Calculations on Ar2CrF10 (space group R-3m) with r2SCAN+rVV10 yield a unit cell volume (hexagonal axes) of 640.4 Å³, a number of formula units Z of 3 and a volume per atom of 16.42 Å³.
With DFT-PBEsol, we obtain for TaB2 (tantalum diboride) (space group No. 59) a unit-cell volume of 61.89 Å³, a number of formula units Z of 2 and a volume per atom of 10.32 Å³.
Calculations on HgIn2Se4 (space group I-4) with DFT-PBEsol yield a unit cell volume (Z = 2) of 393.9 Å³ and a volume per atom of 28.13 Å³.
With DFT-r2SCAN, we obtain for Ir2Rh2Cu (space group No. 8) a unit-cell volume of 135.4 Å³ and a number of formula units Z of 2.
Calculations on Li3AgI4 (space group No. 121) with SevenNet-0 (machine-learned potential) yield a volume of the unit cell (16 atoms) of 543.8 Å³.
With PET-OMAD-S (machine-learned potential), we obtain for Sn2GeSi (space group No. 11) a cell volume (8 atoms) of 221.3 Å³.
With DFT-PBEsol, we obtain for AgPt4Zn3 (space group No. 139) a unit cell volume of 231.3 Å³ and a number of formula units Z of 2.
Calculations on InGaN2 (space group No. 115) with PET-OMat-S (machine-learned potential) yield a unit cell volume (4 atoms) of 55.24 Å³.
With DFT-PBEsol, we obtain for VWSi4 (space group No. 65) a cell volume V (12 atoms) of 156.0 Å³ and a volume per atom of 13.00 Å³.
Calculations on CeRuBiO (space group No. 129) with DFT-PBEsol yield a conventional cell volume of 151.2 Å³ and a number of atoms in the cell of 8.
Calculations on CdSb (cadmium antimonide) (space group No. 61) with PBE+D3 yield a unit-cell volume of 458.4 Å³, a number of formula units Z of 8 and a volume per atom of 28.65 Å³.
Calculations on RbScBr3 (space group No. 194) with r2SCAN+rVV10 yield a unit-cell volume of 308.5 Å³ and a number of formula units Z of 2.
Calculations on defect chalcopyrite cadmium indium selenide (space group No. 82) with PET-MAD-S 1.6+D3(BJ) (machine-learned potential) yield a volume of the conventional unit cell of 399.5 Å³ and a number of formula units Z of 2.
With PET-OMAD-S+D3(BJ) (machine-learned potential), we obtain for zinc-blende ZnS a conventional cell volume (8 atoms) of 149.4 Å³.
Calculations on TaSi3C2Ge2 (space group P3m1) with GFN1-xTB (tight binding) yield a unit cell volume of 122.7 Å³ and a number of formula units Z of 1.
With optB88-vdW, we obtain for YLuCl2Br4 (space group No. 5) a conventional cell volume of 493.2 Å³ and a number of atoms in the cell of 16.